Computed values

Q: What does r2SCAN shifted to the HSE06 gap give for CdHCl [P21/c]?
A: The RI (λ = 589 nm, ⊥ ab plane) is 1.98, the refractive index for 589 nm light polarised parallel to the a-axis is 2.06 and the RI at 589 nm (along b) is 2.33.

Q: What does r2SCAN+U shifted to the HSE06 gap give for Fe₆O₅F₇ [C2]?
A: The RI at 589 nm (along b) is 1.93, the index of refraction for c-polarized light (589 nm) is 2.08 and the refractive index for 589 nm light polarised parallel to the a-axis is 2.22.

Q: What does r2SCAN shifted to the HSE06 gap give for Na₂HfB₂O₆ [R3̄]?
A: The refractive index for 589 nm light polarised normal to the c axis is 1.73 and the index of refraction for c-polarized light (589 nm) is 1.67.

Task: estimate the r2SCAN+rVV10 shifted to the HSE06 gap result for C₁₀H₁₂Br₂O₄ [P2₁/c].
Answer: n(589 nm) at 38° from c 1.60, RI at 589 nm (along b) 1.79 and n (λ = 589 nm, E at 29° to a) 2.12

Q: What does r2SCAN+rVV10 shifted to the HSE06 gap give for C₈H₆O₄ [P2₁/c]?
A: The n (λ = 589 nm, E at 47° to a) is 1.76, the RI at 589 nm (along b) is 1.84 and the n(589 nm) at 16° from c is 1.85.

Task: estimate the r2SCAN+rVV10 shifted to the HSE06 gap result for C12H24CaCl2N6O7 [C2].
Answer: n(589 nm) at 55° from c 1.57, RI at 589 nm (along b) 1.68 and n (λ = 589 nm, E at 29° to a) 1.71

Task: estimate the r2SCAN+rVV10 shifted to the HSE06 gap result for C13H18N2O2S [P-1].
Answer: n(589 nm) at 43° from c 1.70, n (λ = 589 nm, E at 35° to a) 1.77 and n (λ = 589 nm, E at 16° to b) 1.80

Task: estimate the r2SCAN shifted to the HSE06 gap result for YS2 [P21/c].
Answer: refractive index for 589 nm light polarised parallel to the a-axis 2.79, RI at 589 nm (along b) 3.17 and index of refraction for c-polarized light (589 nm) 3.53